First-principles data

Compound, Symmetry, System, Theory, Result
CaF2, Fm-3m, Ca vacancy, r²SCAN with HSE06 band edges, transition level above valence band (+1/0) 1.18 eV; transition level below conduction band (+1/0) 8.27 eV; transition level above valence band (0/-1) 1.54 eV; transition level below conduction band (0/-1) 7.91 eV; transition level above valence band (-1/-2) 1.93 eV; transition level below conduction band (-1/-2) 7.52 eV
silicon (110) (Fd-3m) grown on calcium orthogermanate (010) (Pnma), -, -, r²SCAN+rVV10 with HSE06 band edges, valence offset (film less substrate) 3.46 eV; conduction offset (film less substrate) -0.873 eV
cesium nickel bromide, "P63/mmc, #194", "(10-11) facet, 0.5 Br (out of 2 Br) termination above a half-occupied layer of Ni, 1.5 Br (out of 2 Br) and CsBr", r²SCAN+U+rVV10, surface energy 0.34 J/m2
LaMg3Co, "P21/m, #11", -, DFT-r2SCAN, "electrons per atom (filled shells, La 5d) 3.0; band centre from the Fermi level (filled shells, La 5d) -1.94 eV; electrons per atom (filled shells, La 4f) 0.3; band centre from the Fermi level (filled shells, La 4f) -1.35 eV; electrons per atom (filled shells, Co 3d) 8.1; band centre from the Fermi level (filled shells, Co 3d) -1.46 eV"
LaNiN, "P42/mmc, #131", "(101) facet, without spin polarization", DFT-r2SCAN, surface energy 1.30 J/m2
film of SrTl (110) (Pm-3m) on indium nitride (11-20) (P63mc), -, -, r²SCAN+rVV10, shortest distance across 2.41 Å; interface dipole -1.45 eV
KB5O7(OH)2·H2O, "P21/c, #14", "(001) facet, H termination above O (out of B2O), O2H (out of O3H), a half-occupied layer of O, O (out of O3H), B, B (out of BO), 2 B and O, from the bulk band edges", r²SCAN+rVV10, surface electron affinity 1.52 eV
Ca2Zn3In, Fmmm, -, DFT-r2SCAN, mean Bader charge (Ca) 1.36 e; mean Bader charge (Zn) -0.62 e; mean Bader charge (In) -0.87 e